Simulation summary

- Al5InLa5 [P-6m2]: DFT-r2SCAN per-atom electron population of the occupied La(5d) states 2.2, DOS-weighted average of E − E_F over occupied La 5d states -1.62 eV, per-atom electron population of the occupied La(4f) states 0.1, DOS-weighted average of E − E_F over occupied La 4f states -1.02 eV, per-atom electron population of the occupied In(5s) states 1.2, DOS-weighted average of E − E_F over occupied In 5s states -5.08 eV
- Nb6Cu7 [R-3m]: DFT-r2SCAN per-atom electron population of the occupied Nb(4d) states 4.4, DOS-weighted average of E − E_F over occupied Nb 4d states -2.00 eV, per-atom electron population of the occupied Cu(3d) states 9.6, DOS-weighted average of E − E_F over occupied Cu 3d states -3.31 eV
- C10H8F3NO [P-1]: r2SCAN+rVV10 per-atom electron population of the occupied C(2p) states 2.6, barycentre of the filled part of the C 2p band referenced to the valence band edge E_v -5.24 eV, per-atom electron population of the occupied H(1s) states 0.7, barycentre of the filled part of the H 1s band referenced to the valence band edge E_v -5.70 eV, per-atom electron population of the occupied O(2p) states 4.6, barycentre of the filled part of the O 2p band referenced to the valence band edge E_v -3.61 eV
- Ga5Ni6 [C2/m]: DFT-r2SCAN per-atom electron population of the occupied Ni(3d) states 8.9, DOS-weighted average of E − E_F over occupied Ni 3d states -2.01 eV, per-atom electron population of the occupied Ga(4s) states 1.2, DOS-weighted average of E − E_F over occupied Ga 4s states -7.01 eV, per-atom electron population of the occupied Ga(4p) states 2.3, DOS-weighted average of E − E_F over occupied Ga 4p states -4.21 eV
- SnSr2K4P4 [Cc]: r2SCAN+rVV10 per-atom electron population of the occupied K(3p) states 6.0, barycentre of the filled part of the K 3p band referenced to the valence band edge E_v -14.19 eV, per-atom electron population of the occupied Sn(5s) states 1.2, barycentre of the filled part of the Sn 5s band referenced to the valence band edge E_v -7.76 eV, per-atom electron population of the occupied Sn(5p) states 2.4, per-atom electron population of the occupied P(3p) states 4.6
- InIr2U2 [P4/mbm]: DFT-r2SCAN per-atom electron population of the occupied U(6d) states 2.8, DOS-weighted average of E − E_F over occupied U 6d states -3.23 eV, per-atom electron population of the occupied U(5f) states 2.9, DOS-weighted average of E − E_F over occupied U 5f states -0.96 eV, per-atom electron population of the occupied Ir(5d) states 7.8, DOS-weighted average of E − E_F over occupied Ir 5d states -3.12 eV
- Ni2BiYO6 [R3]: r2SCAN+U per-atom electron population of the occupied Ni(3d) states 8.2, barycentre of the filled part of the Ni 3d band referenced to the valence band edge E_v -2.51 eV, per-atom electron population of the occupied O(2p) states 5.0, barycentre of the filled part of the O 2p band referenced to the valence band edge E_v -2.60 eV
- Hf2ON2 [P1]: DFT-r2SCAN per-atom electron population of the occupied Hf(5d) states 1.9, barycentre of the filled part of the Hf 5d band referenced to the valence band edge E_v -3.43 eV, per-atom electron population of the occupied O(2p) states 5.0, barycentre of the filled part of the O 2p band referenced to the valence band edge E_v -4.27 eV, per-atom electron population of the occupied N(2p) states 4.2, barycentre of the filled part of the N 2p band referenced to the valence band edge E_v -2.26 eV